Computed values

| Crystal | Symmetry | System | Theory | Volume [Å³/atom] |
|---|---|---|---|---|
| SrLi2SiTe4 | I-42m | +1.6% biaxial strain in the (001) plane | PBEsol+D3(BJ) | 27.6 |
| Mg5Cu3 | Cmmm | - | DFT-HSE06 | 17.3 |
| Cs3RbS2 | P-4m2 | at 0.5 GPa | mBEEF | 43.7 |
| SiI2Br | C2/m | - | r²SCAN+rVV10 | 38.8 |
| MgTi2Mo | P4/mmm | - | vdW-DF3-opt2 | 17.4 |
| Y3Ir | Pnma | - | DFT-r2SCAN | 27.2 |
| K2PbCdF6 | P21/c | - | DFT-r2SCAN | 17.8 |
| TiPd5Au4 | Cmmm | - | DFT-r2SCAN | 15.9 |